formula	case	theory	average DOS within approximately ±0.2 eV of the Fermi level [states/eV per atom]
Y2AlSnGe2	(100) thin film, thickness ≈ 10 Å, indices referred to the ordered cell	GGA-PBEsol	0.500